{"formula": "LiMnIn2Cl5 (lithium manganese indium chloride)", "sg": "Cmc21", "xc": "r2SCAN+U+rVV10", "absolute value of the nuclear quadrupole coupling constant of manganese [MHz]": 8.82, "highest nuclear quadrupole resonance frequency of manganese [MHz]": 2.49}
{"formula": "CsGeBrF2", "sg": "P21/m", "xc": "r2SCAN+rVV10", "absolute value of the nuclear quadrupole coupling constant of germanium [MHz]": 82.0, "highest nuclear quadrupole resonance frequency of germanium [MHz]": 13.5, "EFG tensor eigenvalue Vzz for Br [×10²¹ V/m²]": 22.5, "quadrupole asymmetry parameter for bromine": 0.04, "absolute value of the nuclear quadrupole coupling constant of bromine [MHz]": 168, "highest nuclear quadrupole resonance frequency of bromine [MHz]": 84.0}
{"formula": "CsPdH (cesium palladium hydride)", "sg": "Cmcm", "xc": "r2SCAN+rVV10", "absolute value of the nuclear quadrupole coupling constant of hydrogen [MHz]": 0.043, "highest nuclear quadrupole resonance frequency of hydrogen [MHz]": 0.039}
{"formula": "CaLaCuSe3 (calcium lanthanum copper selenide)", "sg": "Cmcm", "xc": "r2SCAN+rVV10", "absolute value of the nuclear quadrupole coupling constant of lanthanum [MHz]": 17.7, "highest nuclear quadrupole resonance frequency of lanthanum [MHz]": 3.67, "EFG tensor eigenvalue Vzz for Cu [×10²¹ V/m²]": -0.93, "quadrupole asymmetry parameter for copper": 0.73, "absolute value of the nuclear quadrupole coupling constant of copper [MHz]": 4.97, "highest nuclear quadrupole resonance frequency of copper [MHz]": 2.70}
{"formula": "Ca-Zn-In compound Ca3Zn2In2", "sg": "Cmmm", "xc": "r2SCAN", "absolute value of the nuclear quadrupole coupling constant of indium [MHz]": 76.2, "highest nuclear quadrupole resonance frequency of indium [MHz]": 12.5}
{"formula": "Zn-Ga-Al compound ZnGa8Al2", "sg": "P4/mmm", "xc": "r2SCAN", "absolute value of the nuclear quadrupole coupling constant of aluminum [MHz]": 0.232, "highest nuclear quadrupole resonance frequency of aluminum [MHz]": 0.070}
{"formula": "RbK2GaSb2 (rubidium potassium gallium antimonide)", "sg": "Ibam", "xc": "r2SCAN+rVV10", "absolute value of the nuclear quadrupole coupling constant of potassium [MHz]": 3.63, "highest nuclear quadrupole resonance frequency of potassium [MHz]": 1.84, "EFG tensor eigenvalue Vzz for Ga [×10²¹ V/m²]": 0.95, "quadrupole asymmetry parameter for gallium": 0.39, "absolute value of the nuclear quadrupole coupling constant of gallium [MHz]": 3.93, "highest nuclear quadrupole resonance frequency of gallium [MHz]": 2.02}
{"formula": "Sc-Mg-Cu compound Sc2MgCu", "sg": "P4/mmm", "xc": "r2SCAN", "absolute value of the nuclear quadrupole coupling constant of magnesium [MHz]": 3.50, "highest nuclear quadrupole resonance frequency of magnesium [MHz]": 1.05, "EFG tensor eigenvalue Vzz for Cu [×10²¹ V/m²]": 0.66, "quadrupole asymmetry parameter for copper": 0.00, "absolute value of the nuclear quadrupole coupling constant of copper [MHz]": 3.51, "highest nuclear quadrupole resonance frequency of copper [MHz]": 1.75}
{"formula": "Cr-Pd-Al compound CrPdAl2", "sg": "P4/mmm", "xc": "r2SCAN", "absolute value of the nuclear quadrupole coupling constant of palladium [MHz]": 71.1, "highest nuclear quadrupole resonance frequency of palladium [MHz]": 21.3, "EFG tensor eigenvalue Vzz for Al [×10²¹ V/m²]": -0.73, "quadrupole asymmetry parameter for aluminum": 0.54, "absolute value of the nuclear quadrupole coupling constant of aluminum [MHz]": 2.60, "highest nuclear quadrupole resonance frequency of aluminum [MHz]": 0.744}
{"formula": "Hf-Rh-Au compound Hf2RhAu6", "sg": "C2/m", "xc": "r2SCAN", "absolute value of the nuclear quadrupole coupling constant of hafnium [MHz]": 314, "highest nuclear quadrupole resonance frequency of hafnium [MHz]": 67.3, "EFG tensor eigenvalue Vzz for Rh [×10²¹ V/m²]": -10.8, "quadrupole asymmetry parameter for rhodium": 0.44}
{"formula": "Sr2YBiCu2O7", "sg": "Ima2", "xc": "r2SCAN+U", "absolute value of the nuclear quadrupole coupling constant of copper [MHz]": 56.4, "highest nuclear quadrupole resonance frequency of copper [MHz]": 28.2}
{"formula": "Sr-Ca-Ag compound Sr2CaAg2", "sg": "P4/mbm", "xc": "r2SCAN", "absolute value of the nuclear quadrupole coupling constant of calcium [MHz]": 0.912, "highest nuclear quadrupole resonance frequency of calcium [MHz]": 0.195, "EFG tensor eigenvalue Vzz for Ag [×10²¹ V/m²]": 3.75, "quadrupole asymmetry parameter for silver": 0.80}
{"formula": "ZrNi5B2", "sg": "Immm", "xc": "r2SCAN", "absolute value of the nuclear quadrupole coupling constant of boron [MHz]": 0.515, "highest nuclear quadrupole resonance frequency of boron [MHz]": 0.260}
{"formula": "Sr-Ca-Pd-Pt compound Sr2CaPd6Pt3", "sg": "R-3m", "xc": "r2SCAN", "absolute value of the nuclear quadrupole coupling constant of calcium [MHz]": 3.91, "highest nuclear quadrupole resonance frequency of calcium [MHz]": 0.838, "EFG tensor eigenvalue Vzz for Pd [×10²¹ V/m²]": -6.86, "absolute value of the nuclear quadrupole coupling constant of palladium [MHz]": 109, "highest nuclear quadrupole resonance frequency of palladium [MHz]": 32.5}
{"formula": "CrMnSi2 (chromium manganese silicide)", "sg": "P21", "xc": "r2SCAN", "absolute value of the nuclear quadrupole coupling constant of manganese [MHz]": 19.1, "highest nuclear quadrupole resonance frequency of manganese [MHz]": 5.60}
{"formula": "Ta2NiIr", "sg": "I4/mmm", "xc": "r2SCAN", "absolute value of the nuclear quadrupole coupling constant of nickel [MHz]": 9.31, "highest nuclear quadrupole resonance frequency of nickel [MHz]": 4.66}